CaZn5 (P6/mmm) by r2SCAN meta-GGA → volume of the conventional unit cell (Z = 1) 102.1 Å³
rhombohedral Cd3BeSe4 (R3m) by HSE06 hybrid DFT → unit-cell volume (hexagonal axes, Z = 3) 622.1 Å³
trigonal PbGe8Si3 (P3m1) by DFT-LDA → unit cell volume (Z = 1) 273.1 Å³
orthorhombic SnSi2O4 (Pmc21) by r2SCAN meta-GGA → unit cell volume (28 atoms) 321.0 Å³
SnSi5Ge6 (P-4m2) by GGA-PBEsol → unit cell volume (12 atoms) 270.7 Å³
tetragonal Sm2Ir3PdSi4 (P-4m2) by HSE06 hybrid DFT → volume of the unit cell 169.4 Å³, number of atoms in the cell 10
monoclinic Cu2Mn3O8 (C2/m) by r2SCAN+U → unit cell volume (Z = 2) 262.6 Å³
trigonal Ti3C2 (P-3m1) by PET-MAD-S 1.6 (machine-learned potential) → volume of the unit cell 60.90 Å³, number of formula units Z 1
TiSn3S4Se4 (R3m) by DFT-LDA → unit cell volume (hexagonal axes, 36 atoms) 829.9 Å³
orthorhombic SrS3 (Aea2) by r2SCAN meta-GGA → volume of the unit cell (Z = 4) 403.0 Å³
monoclinic Ca5ZnO6 (C2/m) by r2SCAN meta-GGA → volume of the unit cell (Z = 2) 313.7 Å³, volume per atom 13.07 Å³
trigonal RbY(SeO4)2 (P-3) by r2SCAN meta-GGA → cell volume V 213.7 Å³, number of formula units Z 1
Al4P3As (P3m1) by PBEsol+D3(BJ) → cell volume V 164.1 Å³, number of formula units Z 1, volume per atom 20.51 Å³
Na2(NH3)H2 (Cm) by r2SCAN+rVV10 → cell volume V 189.4 Å³, number of formula units Z 2
orthorhombic Ba2SiGe (Amm2) by PBEsol+D3(BJ) → cell volume 236.5 Å³, number of formula units Z 2, volume per atom 29.56 Å³
orthorhombic MgCoBO4 (Pnma) by r2SCAN meta-GGA → unit-cell volume (28 atoms) 241.4 Å³
tetragonal CuCoAl2 (P4/mmm) by GGA-PBEsol → unit cell volume (Z = 1) 48.08 Å³, volume per atom 12.02 Å³
tetragonal Ba2ReO4 (I4/mmm) by r2SCAN meta-GGA → cell volume V (14 atoms) 217.7 Å³, volume per atom 15.55 Å³
tetragonal Na2Li3Hg2Bi5 (I4mm) by r2SCAN+rVV10 → cell volume V 603.6 Å³, number of atoms in the cell 24
monoclinic NaSbO2 (C2/c) by MACE-MPA-0 (machine-learned potential) → conventional cell volume 257.3 Å³, number of atoms in the cell 16
Hg3(AsO4)I (P21/m) by HSE06+D3 → cell volume V (Z = 2) 387.2 Å³
orthorhombic CuPt3 (Pmmm) by DFT-LDA → unit cell volume (Z = 1) 55.67 Å³
Ga10Sb7PAs2 (Pm) by GGA-PBEsol → volume of the conventional unit cell 529.3 Å³, number of formula units Z 1
TiMoGe4 (F222) by r2SCAN+SOC → unit cell volume 372.0 Å³, number of formula units Z 4, volume per atom 15.50 Å³